DFT results

Formula & Space group & System & Method & Remark & Result \\
\hline
orthorhombic Ti$_{2}$Cu$_{3}$Al$_{3}$ & No. 47 & - & GGA-PBEsol & - & density of states within about 0.4 eV of the Fermi level 0.723 states/eV per atom \\
orthorhombic Hf$_{2}$Zr$_{2}$Al$_{3}$ & No. 65 & neutral zirconium vacancy defect, 28-atom supercell & r2SCAN+SOC & - & density of states within about 0.4 eV of the Fermi level 0.644 states/eV per atom \\
RbLi2AsI6 & R-3 & - & r2SCAN+rVV10 & - & electron density of states mass 7.4 m_e; effective density of conduction states at 300 K 5.1e+20 per cm³; distance to the next conduction band 0.00 eV; hole mass 3.2 m_e; hole density of states mass 9.8 m_e; effective density of valence states at 300 K 7.7e+20 per cm³ \\
orthorhombic Am$_{2}$(CO$_{3}$)$_{2}$(C$_{2}$O$_{4}$)·2H$_{2}$O & No. 38 & - & HSE & - & calculated least direct gap 3.43 eV \\
monoclinic C$_{20}$H$_{10}$F$_{2}$N$_{2}$O$_{2}$ & No. 14 & - & r2SCAN+rVV10 & - & mean Bader basin volume (C) 9.2 Å³; mean Bader basin volume (H) 5.5 Å³; mean Bader basin volume (O) 17.2 Å³; mean Bader basin volume (N) 13.6 Å³; mean Bader basin volume (F) 16.1 Å³ \\
cubic CeMgNi$_{4}$ & No. 216 & - & r²SCAN & - & mean phonon frequency (Ce) 114 cm-1; mean phonon frequency (Mg) 235 cm-1; mean phonon frequency (Ni) 176 cm-1 \\
tetragonal YCuOSe & No. 129 & oxygen vacancy defect & r2SCAN with HSE06 band edges & further charges may be stable & unpaired electrons (charge +2) 0.00; unpaired electrons (charge +1) 1; unpaired electrons (charge 0) 0.00 \\
monoclinic Na$_{2}$TiO$_{3}$ & No. 15 & - & HSE & - & calculated least direct gap 5.51 eV; calculated band gap with spin-orbit coupling 5.40 eV \\
NaZn(OH)3·3H2O & P-1 & - & r2SCAN+rVV10 & - & elastic constant (C45) 0.5 GPa; elastic constant (C46) 1.2 GPa; elastic constant (C56) -2.1 GPa \\
cubic V$_{2}$SiO$_{4}$ & No. 227 & - & r²SCAN & - & formation energy -2.62 eV per atom \\
monoclinic RbTlSe$_{5}$ & No. 8 & - & r2SCAN+rVV10 & - & shear modulus 11.2 GPa; Young's modulus 29.3 GPa; Poisson ratio 0.30; density 5.62 g/cm³; hydrostatic bulk modulus 24.3 GPa; universal anisotropy index 1.4 \\
rhombohedral FeRh$_{3}$O$_{6}$ & No. 146 & - & r2SCAN+U & - & volume 10.5 Å³ per atom \\
rhombohedral MgGeP & No. 166 & - & r²SCAN & - & interband ε2 (0.5 eV) 4.2; interband ε2 (0.75 eV) 5.6; interband ε2 (1 eV) 11; interband ε2 (1.25 eV) 7.0; interband ε2 (1.5 eV) 4.7; interband ε2 (2 eV) 2.5 \\
orthorhombic MoRh & No. 51 & - & HSEsol & - & volume 14.0 Å³ per atom \\
rhombohedral K$_{2}$Ge(IO$_{3}$)$_{6}$ & No. 148 & aluminum at the germanium position & r2SCAN with HSE06 band edges & - & unpaired electrons (charge +2) 1; unpaired electrons (charge +1) 0.00; unpaired electrons (charge 0) 1; unpaired electrons (charge -1) 0.00 \\
orthorhombic Gd$_{4}$Zn$_{5}$Ge$_{6}$ & No. 36 & - & r²SCAN & - & nearest neighbours (Zn–Ge) 2.49 Å; nearest neighbours (Ge–Ge) 2.50 Å; nearest neighbours (Gd–Ge) 2.91 Å \\